According to r²SCAN+rVV10, glassy HfScAlLaOx (Hf:Sc:Al:La = 48:23:19:10) (remark: a learned potential made the glass) has a Born effective charge averaged over Al atoms of 2.97 e, a Born effective charge averaged over Hf atoms of 4.79 e, a Born effective charge averaged over La atoms of 4.22 e, a Born effective charge averaged over O atoms of -2.39 e and a Born effective charge averaged over Sc atoms of 3.74 e.

At the r²SCAN+rVV10 level, glassy Hf-Si-Al-O-N (cation ratio Hf:Si:Al = 40:34:26, N/(N+O) = 0.5) (remark: a learned potential made the glass) shows a Born effective charge averaged over Al atoms of 2.87 e, a Born effective charge averaged over Hf atoms of 4.59 e, a Born effective charge averaged over N atoms of -2.69 e, a Born effective charge averaged over O atoms of -2.29 e and a Born effective charge averaged over Si atoms of 3.34 e.

According to r²SCAN+rVV10, glassy HfSiSrOx (Hf:Si:Sr = 52:32:16) (remark: a learned potential made the glass) has a Born effective charge averaged over Hf atoms of 4.61 e, a Born effective charge averaged over O atoms of -2.10 e, a Born effective charge averaged over Si atoms of 3.36 e and a Born effective charge averaged over Sr atoms of 2.60 e.

According to r²SCAN+rVV10, amorphous Zn51Al35Ga7Mg7 oxide (remark: a learned potential made the glass) has a Born effective charge averaged over Al atoms of 2.68 e, a Born effective charge averaged over Ga atoms of 2.83 e, a Born effective charge averaged over Mg atoms of 2.04 e, a Born effective charge averaged over O atoms of -1.92 e and a Born effective charge averaged over Zn atoms of 2.04 e.

According to r²SCAN+rVV10, glassy SiAlCaOx (Si:Al:Ca = 38:37:25) (remark: a learned potential made the glass) has a Born effective charge averaged over Al atoms of 2.60 e, a Born effective charge averaged over Ca atoms of 2.35 e, a Born effective charge averaged over O atoms of -1.74 e and a Born effective charge averaged over Si atoms of 3.05 e.

According to r²SCAN+rVV10, glassy Al-Si-Hf-O-N (cation ratio Al:Si:Hf = 49:28:23, N/(N+O) = 0.43) (remark: a learned potential made the glass) has a Born effective charge averaged over Al atoms of 2.84 e, a Born effective charge averaged over Hf atoms of 4.53 e, a Born effective charge averaged over N atoms of -2.49 e, a Born effective charge averaged over O atoms of -2.15 e and a Born effective charge averaged over Si atoms of 3.20 e.

According to r²SCAN+rVV10, glassy SnWInOx (Sn:W:In = 75:13:12) (remark: a learned potential made the glass) has a Born effective charge averaged over In atoms of 3.49 e, a Born effective charge averaged over O atoms of -2.11 e, a Born effective charge averaged over Sn atoms of 4.23 e and a Born effective charge averaged over W atoms of 5.90 e.

According to r²SCAN+rVV10, amorphous Hf55Ta45 oxide (remark: a learned potential made the glass) has a Born effective charge averaged over Hf atoms of 5.17 e, a Born effective charge averaged over O atoms of -2.47 e and a Born effective charge averaged over Ta atoms of 5.92 e.